DFT results

[r²SCAN+rVV10] rhombohedral Rb3Np3VS8 (space group R-3m, rhombohedral): minimum V–S interatomic distance = 2.60 Å, minimum Np–S interatomic distance = 2.73 Å, minimum Rb–S interatomic distance = 3.27 Å
[r²SCAN+rVV10] Sn4SbSeS2 (space group P2/m): minimum Sn–S interatomic distance = 2.89 Å, minimum Sn–Se interatomic distance = 2.98 Å, minimum Sn–Sb interatomic distance = 3.00 Å
[r²SCAN+rVV10] tetragonal CaLaSe2 (space group P4/mmm, tetragonal): minimum Ca–Se interatomic distance = 3.00 Å, minimum La–Se interatomic distance = 3.00 Å
[r2SCAN meta-GGA] tetragonal KTlUO4 (space group I4mm, tetragonal): minimum U–O interatomic distance = 1.92 Å, minimum K–O interatomic distance = 2.75 Å, minimum Tl–O interatomic distance = 2.80 Å
[r2SCAN meta-GGA] cubic Rb6O(PO4)Cl (space group F-43m, cubic): minimum P–O interatomic distance = 1.55 Å, minimum Rb–O interatomic distance = 2.65 Å, minimum Rb–Cl interatomic distance = 3.87 Å
[r2SCAN meta-GGA] W3Mo5 (space group Cmmm): shortest Mo–Mo distance = 2.73 Å, minimum W–Mo interatomic distance = 2.73 Å
[r²SCAN+rVV10] Fr2LiBiBr6 (space group Fm-3m): minimum Li–Br interatomic distance = 2.72 Å, minimum Bi–Br interatomic distance = 2.84 Å, minimum Fr–Br interatomic distance = 3.93 Å
[r2SCAN meta-GGA] monoclinic Y4AgSeS2 (space group P2/m, monoclinic): minimum Y–S interatomic distance = 2.78 Å, minimum Y–Se interatomic distance = 2.90 Å, minimum Ag–Y interatomic distance = 2.91 Å